Be₂GeSi₇O₁₈ (No. 1); HSEsol; cell volume V (28 atoms): 332.1 Å³